DFT results

IrZnGe (P4/nmm) was studied in r2SCAN meta-GGA, where its wavelength (dip in reflectance) equals 470 nm and its reflectance (dip in reflectance) equals 37 %. Within r2SCAN meta-GGA, AlNiLaN (P4/nmm) is found to have a wavelength (dip in reflectance) of 630 nm and a reflectance (dip in reflectance) of 31 %. SnHfCuS4 (Imma) was studied in r2SCAN meta-GGA, where its wavelength (dip in reflectance) equals 540 nm and its reflectance (dip in reflectance) equals 27 %. Within r2SCAN meta-GGA, Ba2Pd6As3 (P-62m) is found to have a wavelength (dip in reflectance) of 560 nm and a reflectance (dip in reflectance) of 46 %. CdZr3H (Pm-3m) was studied in r2SCAN meta-GGA, where its wavelength (dip in reflectance) equals 460 nm and its reflectance (dip in reflectance) equals 42 %. ZrSeI (Pmmn) was studied in r²SCAN+rVV10, where its wavelength (dip in reflectance) equals 670 nm and its reflectance (dip in reflectance) equals 20 %. Within r2SCAN meta-GGA, Ir5Nb2Ti (Pbam) is found to have a wavelength (dip in reflectance) of 560 nm and a reflectance (dip in reflectance) of 57 %. Within r2SCAN meta-GGA, Pd2BaAsP (I4/mmm) is found to have a wavelength (dip in reflectance) of 460 nm and a reflectance (dip in reflectance) of 33 %. Within r2SCAN meta-GGA, OsYPO (P4/nmm) is found to have a wavelength (dip in reflectance) of 400 nm and a reflectance (dip in reflectance) of 31 %. Within r2SCAN meta-GGA, RaNbO3 (Pm-3m) is found to have a wavelength (dip in reflectance) of 540 nm and a reflectance (dip in reflectance) of 0.0 %. Sn4PdNi3La2 (P-4m2) was studied in r2SCAN meta-GGA, where its wavelength (dip in reflectance) equals 400 nm and its reflectance (dip in reflectance) equals 36 %. V5CrFe2 (I4/mmm) was studied in r2SCAN meta-GGA, where its wavelength (dip in reflectance) equals 650 nm and its reflectance (dip in reflectance) equals 55 %. Ir2EuSi2 (I4/mmm) was studied in r2SCAN meta-GGA, where its wavelength (dip in reflectance) equals 400 nm and its reflectance (dip in reflectance) equals 34 %. Ca2Zn5Al3 (P-4m2) was studied in r2SCAN meta-GGA, where its wavelength (dip in reflectance) equals 530 nm and its reflectance (dip in reflectance) equals 56 %. Within r2SCAN meta-GGA, CaScNi2Si4 (Amm2) is found to have a wavelength (dip in reflectance) of 720 nm and a reflectance (dip in reflectance) of 38 %.